monoclinic InMgCsAs$_{2}$ (space group C2/m) | r²SCAN+rVV10 | nearest-neighbour Mg–As distance: 2.62 Å | nearest-neighbour In–As distance: 2.65 Å | nearest-neighbour Cs–As distance: 3.66 Å
monoclinic W$_{2}$FeLiO$_{8}$ (space group C2/c) | r²SCAN+U | nearest-neighbour W–O distance: 1.78 Å | nearest-neighbour Fe–O distance: 1.97 Å | nearest-neighbour Li–O distance: 2.09 Å
tetragonal ZnMn$_{3}$ (space group P4/mmm) | r2SCAN | shortest Mn–Mn distance: 2.66 Å | nearest-neighbour Mn–Zn distance: 2.66 Å
orthorhombic RuY$_{3}$B$_{7}$ (space group Cmcm) | r2SCAN | shortest B–B distance: 1.74 Å | nearest-neighbour Ru–B distance: 2.32 Å | nearest-neighbour Y–B distance: 2.64 Å
monoclinic BaAgCsCl$_{4}$ (space group P2$_{1}$/m) | r²SCAN+rVV10 | nearest-neighbour Ag–Cl distance: 2.47 Å | nearest-neighbour Ba–Cl distance: 3.08 Å | nearest-neighbour Cs–Cl distance: 3.38 Å
orthorhombic InMnSr$_{2}$S$_{5}$ (space group Cmc2$_{1}$) | r2SCAN | nearest-neighbour In–S distance: 2.40 Å | nearest-neighbour Mn–S distance: 2.46 Å | nearest-neighbour Sr–S distance: 2.91 Å
monoclinic VScLa$_{2}$O$_{6}$ (space group P2$_{1}$/c) | r²SCAN+U | nearest-neighbour V–O distance: 2.00 Å | nearest-neighbour Sc–O distance: 2.08 Å | nearest-neighbour La–O distance: 2.38 Å
orthorhombic CoFe$_{2}$B$_{2}$ (space group Immm) | r2SCAN | shortest B–B distance: 1.76 Å | nearest-neighbour Co–B distance: 2.01 Å | nearest-neighbour Fe–B distance: 2.20 Å
orthorhombic MnBiAg$_{2}$S$_{4}$ (space group Pmn2$_{1}$) | r2SCAN | nearest-neighbour Mn–S distance: 2.29 Å | nearest-neighbour Ag–S distance: 2.53 Å | nearest-neighbour Bi–S distance: 2.60 Å
tetragonal ordered SrCu$_{2}$As$_{1.5}$P$_{0.5}$ (space group P-4m2) | r2SCAN | nearest-neighbour Cu–As distance: 2.44 Å | nearest-neighbour Cu–P distance: 2.44 Å | nearest-neighbour Sr–As distance: 3.24 Å
triclinic MgCr$_{7}$S$_{12}$O$_{48}$ (space group P1) | r²SCAN+U | nearest-neighbour S–O distance: 1.44 Å | nearest-neighbour Cr–O distance: 1.92 Å | nearest-neighbour Mg–O distance: 2.03 Å
YSeF (space group P4/nmm) | r2SCAN | nearest-neighbour Y–F distance: 2.46 Å | nearest-neighbour Y–Se distance: 2.91 Å
monoclinic CuHf$_{4}$Ge$_{4}$ (space group C2/m) | r2SCAN | nearest-neighbour Cu–Ge distance: 2.43 Å | shortest Ge–Ge distance: 2.57 Å | nearest-neighbour Hf–Ge distance: 2.65 Å
cubic WNiRa$_{2}$O$_{6}$ (space group Fm-3m) | r²SCAN+U | nearest-neighbour W–O distance: 1.94 Å | nearest-neighbour Ni–O distance: 2.17 Å | nearest-neighbour Ra–O distance: 2.91 Å
triclinic RhCa$_{3}$Sr (space group P-1) | r2SCAN | nearest-neighbour Ca–Rh distance: 2.80 Å | nearest-neighbour Sr–Rh distance: 2.98 Å
monoclinic LiMo$_{2}$O$_{11}$P$_{2}$ (space group P2$_{1}$/m) | r²SCAN+U | nearest-neighbour P–O distance: 1.50 Å | nearest-neighbour Mo–O distance: 1.66 Å | nearest-neighbour Li–O distance: 1.90 Å
rhombohedral CdRb$_{4}$F$_{6}$ (space group R-3c) | r2SCAN | nearest-neighbour Cd–F distance: 2.25 Å | nearest-neighbour Rb–F distance: 2.74 Å
orthorhombic MnVTi (space group Amm2) | r2SCAN | nearest-neighbour V–Mn distance: 2.39 Å | shortest V–V distance: 2.44 Å | nearest-neighbour Ti–Mn distance: 2.75 Å | shortest Ti–Ti distance: 2.79 Å
Ag3ZnF6 (space group P21/c) | r2SCAN | nearest-neighbour Zn–F distance: 1.97 Å | nearest-neighbour Ag–F distance: 2.12 Å
monoclinic In$_{2}$ScLa$_{2}$ (space group C2/m) | r2SCAN | nearest-neighbour Sc–In distance: 2.91 Å | shortest In–In distance: 2.94 Å | nearest-neighbour La–In distance: 3.40 Å
NaCu2PSe4 (space group I-42m) | r2SCAN | nearest-neighbour P–Se distance: 2.24 Å | nearest-neighbour Cu–Se distance: 2.44 Å | nearest-neighbour Na–Se distance: 2.83 Å
triclinic FeTe$_{6}$O$_{13}$ (space group P-1) | r²SCAN+U | nearest-neighbour Te–O distance: 1.86 Å | nearest-neighbour Fe–O distance: 2.09 Å
tetragonal UOBr$_{3}$ (space group P4$_{2}$/mnm) | r²SCAN+rVV10 | nearest-neighbour U–O distance: 2.05 Å | nearest-neighbour U–Br distance: 2.64 Å
trigonal ThP$_{2}$O$_{6}$F$_{2}$ (space group P-3m1) | r²SCAN+rVV10 | nearest-neighbour P–O distance: 1.51 Å | nearest-neighbour P–F distance: 1.56 Å | nearest-neighbour Th–O distance: 2.30 Å
SmZn5 (space group P6/mmm) | r2SCAN | shortest Zn–Zn distance: 2.58 Å | nearest-neighbour Sm–Zn distance: 3.07 Å
triclinic ZnLiI$_{3}$ (space group P-1) | r²SCAN+rVV10 | nearest-neighbour Zn–I distance: 2.53 Å | nearest-neighbour Li–I distance: 2.67 Å
tetragonal Al$_{9}$Pt$_{2}$Sr (space group I4$_{1}$/amd) | r2SCAN | nearest-neighbour Pt–Al distance: 2.61 Å | nearest-neighbour Sr–Al distance: 3.37 Å
orthorhombic TaTl$_{2}$NaS$_{4}$ (space group Pmn2$_{1}$) | r²SCAN+rVV10 | nearest-neighbour Ta–S distance: 2.27 Å | nearest-neighbour Na–S distance: 2.73 Å | nearest-neighbour Tl–S distance: 2.86 Å
monoclinic U$_{3}$AgCs$_{2}$Se$_{8}$ (space group Cm) | r²SCAN+rVV10 | nearest-neighbour Ag–Se distance: 2.67 Å | nearest-neighbour U–Se distance: 2.76 Å | nearest-neighbour Cs–Se distance: 3.54 Å
ZrTi3S6 (space group P-31c) | r2SCAN | nearest-neighbour Ti–S distance: 2.47 Å | nearest-neighbour Zr–S distance: 2.57 Å
trigonal Ni$_{2}$Se$_{3}$ (space group P-31c) | r2SCAN | nearest-neighbour Ni–Se distance: 2.40 Å
tetragonal Pt$_{9}$Ni$_{2}$Fe (space group P4/mmm) | r2SCAN | nearest-neighbour Ni–Pt distance: 2.70 Å | nearest-neighbour Fe–Pt distance: 2.73 Å | shortest Pt–Pt distance: 2.73 Å